{"formula": "scheelite-type BaWO4", "sg": "I41/a", "xc": "r2SCAN meta-GGA", "electron–LO-phonon coupling constant αe": 5.31, "polaron binding energy E_pol (electron) [meV]": 224, "Fröhlich polaron coupling constant for holes": 7.83, "effective longitudinal optical phonon frequency [meV]": 39}
{"formula": "AgInS2(110)/InI(111) interface", "xc": "r2SCAN+rVV10", "work of separation [J m⁻²]": 0.529, "minimum interfacial distance [Å]": 2.87, "interface dipole Δ [eV]": 0.610}
{"formula": "MgFeP4O12", "sg": "C2/c", "xc": "r2SCAN+U", "energy above the convex hull [meV/atom]": 0.0, "density ρ [g cm⁻³]": 3.05}
{"formula": "intermetallic Ag14AuGa", "sg": "Amm2", "xc": "r2SCAN meta-GGA", "Drude plasma energy ħΩ_p [eV]": 6.77, "rms band velocity at the Fermi level [×10⁵ m/s]": 10.6, "ρ0 × λ [×10⁻¹⁶ Ω m²]": 12.2, "minimum plasma frequency [eV]": 6.61, "Drude plasma energy (maximum over directions) [eV]": 6.86, "ρλ product along the best axis [×10⁻¹⁶ Ω m²]": 11.9}
{"formula": "RhSbAs", "sg": "P21/c", "case": "121Sb Mössbauer resonance", "xc": "r2SCAN meta-GGA", "Sb isomer shift relative to InSb [mm/s]": -0.26, "Sb quadrupole coupling constant [mm/s]": 5.14, "Vzz at the Sb nucleus [×10²¹ V/m²]": -11.7, "electric field gradient asymmetry η at the antimony nucleus": 0.96}
{"formula": "RbHgSnTe3 (rubidium mercury tin telluride)", "sg": "Cmcm", "xc": "r2SCAN+rVV10", "imaginary part of the interband dielectric function at 3 eV": 10, "imaginary part of the interband dielectric function at 5 eV": 6.6}
{"formula": "KCl(100) on top of AcOCl(001)", "xc": "r2SCAN+rVV10 with HSE06 band edges", "valence band discontinuity ΔEv (positive if higher in the film) [eV]": -0.701, "conduction band discontinuity ΔEc (positive if higher in the film) [eV]": 0.202}
{"formula": "Tl3UNp2Te6 (thallium uranium neptunium telluride)", "sg": "C2/m", "xc": "r2SCAN+rVV10", "electron band mass [m_0]": 0.52}